## orthorhombic YCoC2 (Amm2)
r2SCAN, quasi-harmonic to first order, at constant pressure, with the electrons' part, if any results
constant-pressure heat capacity Cp at room temperature computed with the r2SCAN functional: 75.2 J/(mol K)